MACE-MPA-0 (machine-learned potential) gives bct Si (space group I4/mmm) a unit cell volume (8 atoms) of 172.0 Å³. r2SCAN+U gives Sr2PbO4-type Mn₂GeO₄ a unit cell volume of 144.5 Å³ and a number of formula units Z of 2. SOGGA gives Cu₃Ir (space group #139) a unit cell volume (8 atoms) of 96.29 Å³. optPBE-vdW gives SnLa₂I₂ (space group #166) a unit cell volume (hexagonal axes) of 621.0 Å³ and a number of formula units Z of 3. PET-OMat-S (machine-learned potential) gives MoWTaP₃ (space group #156) a unit cell volume of 89.93 Å³, a number of formula units Z of 1 and a volume per atom of 14.99 Å³. PBEsol gives Sn₂GaInNi₄ (space group #47) a unit cell volume of 116.5 Å³ and a number of formula units Z of 1. r2SCAN predicts that Ac2InCrS6 (space group P21/c) has a unit cell volume of 462.6 Å³, a number of formula units Z of 2 and a volume per atom of 23.13 Å³. PET-MAD-S 1.6+D3(BJ) (machine-learned potential) gives RhLiRb₂F₆ (space group #225) a unit cell volume (Z = 4) of 548.2 Å³. CHGNet 0.3.0 (machine-learned potential) gives Co3PtNi3 (space group P63/m) a unit cell volume (14 atoms) of 163.0 Å³ and a volume per atom of 11.64 Å³. r2SCAN gives Sr2LuSbO6 (space group R-3) a unit cell volume (hexagonal axes) of 412.8 Å³, a number of atoms in the cell of 30 and a volume per atom of 13.76 Å³. MACE-MPA-0 (machine-learned potential) gives Hg₂Cd₄SeTe₅ (space group #8) a unit cell volume of 857.7 Å³ and a number of formula units Z of 2. rev-vdW-DF2 gives ThSe₃ (space group #11) a unit cell volume of 231.2 Å³, a number of atoms in the cell of 8 and a volume per atom of 28.90 Å³. r2SCAN gives GaSe2 (space group P1) a unit cell volume of 156.0 Å³ and a number of atoms in the cell of 6. PBE gives In2NSb (space group Cm) a unit cell volume of 399.3 Å³ and a number of formula units Z of 4. PET-OMat-S (machine-learned potential) gives Pt2Mo-type Ni₂V (space group #71) a unit cell volume (Z = 2) of 68.49 Å³. r2SCAN+rVV10 gives Ca3Pd2Bi3 (space group Cmcm) a unit cell volume (Z = 4) of 830.4 Å³. r2SCAN+rVV10 gives Mo₃C₂ (space group #71) a unit cell volume (Z = 2) of 115.6 Å³. PBEsol predicts that Co₂LaGeSb (space group #129) has a unit cell volume (Z = 2) of 178.3 Å³. r2SCANh predicts that BeTiN2 (space group P63mc) has a unit cell volume of 70.48 Å³, a number of atoms in the cell of 8 and a volume per atom of 8.810 Å³. PBEsol gives Ca2Ag3Au5P4 (space group Pm) a unit cell volume of 257.0 Å³ and a number of atoms in the cell of 14. CAM-B3LYP gives CuAu-type InAgS₂ a unit cell volume of 99.65 Å³ and a number of atoms in the cell of 4. r2SCAN+rVV10 predicts that PbCa₃Se₄ (space group #221) has a unit cell volume of 213.9 Å³ and a number of atoms in the cell of 8. r2SCAN predicts that NiMnSrAs₂ (space group #129) has a unit cell volume (Z = 2) of 201.1 Å³. r2SCAN gives Rb₂GeSe₂O₈ (space group #166) a unit cell volume (hexagonal axes, 39 atoms) of 603.4 Å³. PBEsol gives ZnPdHo₂ (space group #123) a unit cell volume (Z = 1) of 84.74 Å³. PET-OMAD-S (machine-learned potential) gives Zn₄P₂SbAs₅ (space group #8) a unit cell volume of 534.0 Å³, a number of formula units Z of 2 and a volume per atom of 22.25 Å³. PET-OMat-S (machine-learned potential) gives AlB2-type MoB₂ a unit cell volume of 26.39 Å³ and a number of atoms in the cell of 3. r2SCAN predicts that Al₂La₂O (space group #227) has a unit cell volume of 2498 Å³ and a number of formula units Z of 24. r2SCAN+rVV10 predicts that Sn₂Au₃Si₃P₆ (space group #217) has a unit cell volume (Z = 4) of 1092 Å³. PBEsol predicts that ordered MgTe₀.₅S₀.₅ (space group #115) (remark: doubtful) has a unit cell volume of 109.8 Å³, a number of atoms in the cell of 4 and a volume per atom of 27.45 Å³. PET-OMAD-S (machine-learned potential) predicts that BiBa₂I (space group #166) has a unit cell volume (hexagonal axes, 12 atoms) of 540.3 Å³. PBEsol gives Ba2Pt3CuSn4 (space group P-4m2) a unit cell volume (Z = 1) of 234.6 Å³.